First-principles data

Crystal; Symmetry; Method; Remark; Result
CrCoO3; R3c, rhombohedral; r2SCAN+U; -; total spin moment per formula unit 3.0 μB
iron(IV) fluoride; Cmmm, orthorhombic; LDA; not the ground state; total spin moment 0.00 μB per formula unit
AlIn3Se5S; Pm, monoclinic; r²SCAN; -; total spin moment per formula unit 0.00 μB
MoLi4O5; P-1, triclinic; r²SCAN; -; magnetic moment 0.00 μB per formula unit
Sr2Cd6In; P-3m1; r²SCAN; -; magnetic moment 0.00 μB per formula unit
Hf5Rb4O12; P-3m1, trigonal; r²SCAN; -; magnetic moment 0.00 μB/formula unit
Hg4RhNi; P4/mmm, tetragonal; r²SCAN; -; total spin moment 0.00 μB per formula unit
SnTiS2; P-3m1, trigonal; r2SCAN+rVV10; -; total magnetic moment 0.00 μB per formula unit
BaAg4As2; R-3m; r²SCAN; -; net moment per formula unit 0.00 μB
Ge3O4F4; Cm, monoclinic; r2SCAN+rVV10; -; total magnetic moment per formula unit 0.00 μB
HgNa2O2; I4/mmm, tetragonal; r²SCAN; -; total magnetic moment per formula unit 0.00 Bohr magnetons
Co3Ir4V; I4/mmm, tetragonal; r²SCAN; "doubtful; another spin order may be lower"; total magnetic moment per formula unit 3.88 μB
MnYCaH6; F-43m, cubic; GGA-PBE; -; magnetic moment per formula unit 0.00 μB
CuNi; P4/nmm, tetragonal; WC; -; magnetic moment 0.35 μB/formula unit
BiRh4Nb4Sb3; P-43m, cubic; GGA-PBEsol; another spin order may be lower; magnetic moment 2.95 μB per formula unit
MoWS4; P-6m2, hexagonal; vdW-DF-cx; -; net moment per formula unit 0.00 μB